First-principles data

MgCd$_7$Te$_8$ (F$\bar{4}$3m), Te interstitial migration, path: the easiest that leads in all three directions / r2SCAN+rVV10 on a learned potential's paths / activation energy for migration in all three dimensions 0.53 eV